barium dioxide (space group #205) by r2SCAN => cell volume V 228.5 Å³, number of formula units Z 4, volume per atom 19.04 Å³
Al₅NiSc₃ (space group #74) by r2SCAN => volume of the conventional unit cell 613.4 Å³, number of atoms in the cell 36
CuGeO3 (space group Cc) by r2SCAN+U => unit cell volume (Z = 4) 190.0 Å³
Lu₂C₃N₆ (space group #155) by r2SCAN+SOC => cell volume (hexagonal axes, 33 atoms) 499.4 Å³
K₂TeCl₄ (space group #139) by LAK => unit cell volume 423.7 Å³, number of atoms in the cell 14
Pd₂Pt₇Cu₅W₂ (space group #121) by r2SCAN => cell volume V (32 atoms) 455.3 Å³
TiTaC2 (space group R-3m) by r2SCAN => cell volume V (hexagonal axes) 127.8 Å³, number of atoms in the cell 12, volume per atom 10.65 Å³
FeBa₄O₅ (space group #63) by r2SCAN+U => volume of the conventional unit cell (40 atoms) 788.4 Å³
orthorhombic lanthanum gallium oxide (space group #62) by HSE06+D3 => unit-cell volume 229.4 Å³, number of atoms in the cell 20
Hg5S2Se2Te (space group I-4m2) by Stillinger-Weber (force field) => unit cell volume 557.3 Å³, number of formula units Z 2, volume per atom 27.86 Å³
FeYGe₂ (space group #63) by r2SCAN => conventional cell volume 284.7 Å³, number of atoms in the cell 16, volume per atom 17.79 Å³
MoSr₂O₄ (space group #69) by TM => unit cell volume 395.4 Å³, number of atoms in the cell 28, volume per atom 14.12 Å³
Cd₃BeSe₂Te₂ (space group #42) by MACE-MPA-0 (machine-learned potential) => unit cell volume 936.3 Å³, number of formula units Z 4
TlMnAs (space group #129) by r2SCAN+rVV10 => volume of the unit cell (6 atoms) 141.7 Å³
Mo₄C (space group #31) by r2SCAN => volume of the unit cell (20 atoms) 276.2 Å³, volume per atom 13.81 Å³
C₂H₅FeN₂O₃S (space group #15) by r2SCAN+rVV10 => cell volume (112 atoms) 1186 Å³, volume per atom 10.59 Å³